First-principles data

Formula & Symmetry & Method & Remark & Result \\
\hline
KVS2O8 & C2/m, monoclinic & PET-OMat-S (machine-learned potential) & - & volume of the conventional unit cell (24 atoms) 353.0 Å³ \\
ordered AsSbSe0.5Te2.5 & Pm, monoclinic & PBE+D3(BJ) & - & conventional cell volume (10 atoms) 282.6 Å³ \\
LaNd3Ge2S2 & I4/mmm, tetragonal & r2SCAN+rVV10 & - & unit cell volume 421.4 Å³; number of formula units Z 2 \\
PdBi & P21/c, monoclinic & r2SCAN meta-GGA & - & volume of the unit cell (8 atoms) 177.1 Å³ \\
SrLi2SiTe4 & I-42m, tetragonal & PBEsol+D3(BJ) & - & unit cell volume 434.7 Å³; number of atoms in the cell 16 \\
NaAlS2 & C2/c, monoclinic & HSE06 hybrid DFT & - & unit cell volume 362.9 Å³; number of atoms in the cell 16 \\
rutile magnesium difluoride & P42/mnm, tetragonal & PET-OMAD-S (machine-learned potential) & - & unit cell volume (Z = 2) 65.90 Å³ \\
FeMn2Co3Pt4 & Amm2 & PET-OMat-S (machine-learned potential) & - & cell volume 274.0 Å³; number of formula units Z 2 \\
L12 hafnium trialuminide & - & r2SCAN meta-GGA & - & unit cell volume 67.00 Å³; number of formula units Z 1; volume per atom 16.75 Å³ \\
RbKSe3 & Cm & PET-OMat-S+D3(BJ) (machine-learned potential) & - & volume of the unit cell 625.0 Å³; number of atoms in the cell 20; volume per atom 31.25 Å³ \\
AlCrP2O2N4 & P21/m, monoclinic & r2SCAN meta-GGA & - & unit cell volume 181.6 Å³; number of formula units Z 2 \\
CaPtCuSi2 & I-4m2, tetragonal & HSE06 hybrid DFT & - & unit cell volume (Z = 2) 168.6 Å³ \\
GaAlBP3 & C2221, orthorhombic & r2SCAN meta-GGA & - & cell volume 409.7 Å³; number of atoms in the cell 24 \\
Cd2MgS3 & P63mc, hexagonal & r2SCAN+rVV10 & - & conventional cell volume 290.4 Å³; number of formula units Z 2 \\
WNb2ReS8 & P-6m2, hexagonal & PBE+D3(BJ) & - & cell volume 213.5 Å³; number of formula units Z 1 \\
Bi25O38 & P1, triclinic & r2SCAN meta-GGA & - & unit cell volume 1099 Å³; number of formula units Z 1 \\
alpha-elemental thallium & - & PBE+D3(BJ) & - & conventional cell volume 59.26 Å³; number of atoms in the cell 2; volume per atom 29.63 Å³ \\
LiBiS2 & R-3m & HSE06+D3 & - & unit-cell volume (hexagonal axes) 239.2 Å³; number of formula units Z 3; volume per atom 19.93 Å³ \\
TaCoSi & R-3m, rhombohedral & HSE06 hybrid DFT & - & volume of the conventional unit cell (hexagonal axes) 269.2 Å³; number of formula units Z 6 \\
CuAg3Ge2S6 & P1, triclinic & PET-OMAD-S (machine-learned potential) & - & cell volume (12 atoms) 246.0 Å³; volume per atom 20.50 Å³ \\
AuIn2Sb2 & P-1, triclinic & PET-OMAD-S (machine-learned potential) & - & unit cell volume 246.1 Å³; number of atoms in the cell 10; volume per atom 24.61 Å³ \\
Ru3Pt2Ni3 & P4mm, tetragonal & rev-vdW-DF2 & - & volume of the conventional unit cell (8 atoms) 103.9 Å³ \\
hexagonal close-packed palladium & - & GFN1-xTB (tight binding) & - & unit cell volume 31.74 Å³; number of atoms in the cell 2 \\
TiHfTaSe6 & P3m1, trigonal & DFT-LDA & - & conventional cell volume 188.9 Å³; number of atoms in the cell 9 \\
BaAg2SiSe4 & I-42m, tetragonal & HSE06 hybrid DFT & - & volume of the conventional unit cell 424.0 Å³; number of formula units Z 2 \\
KTaB2O6 & Pmn21, orthorhombic & r2SCAN meta-GGA & - & unit cell volume (20 atoms) 269.8 Å³ \\
SrPt3 & R-3m, rhombohedral & r2SCAN meta-GGA & - & unit cell volume (hexagonal axes) 693.7 Å³; number of atoms in the cell 36; volume per atom 19.27 Å³ \\
Tl6SI4 & P4/mnc & vdW-DF3-opt2 & - & cell volume V 805.9 Å³; number of atoms in the cell 22 \\
defect chalcopyrite zinc gallium telluride & I-4, tetragonal & HSE06 hybrid DFT & - & volume of the unit cell (Z = 2) 433.6 Å³ \\
K2Hf3Se6 & P-31m & r2SCAN meta-GGA & - & cell volume V (11 atoms) 300.2 Å³ \\
β-manganese(II) pyrovanadate & - & LDA+U & not the ground state & cell volume (22 atoms) 268.4 Å³; volume per atom 12.20 Å³ \\
SrAuBi & I41md & r2SCAN meta-GGA & - & unit cell volume (12 atoms) 371.9 Å³ \\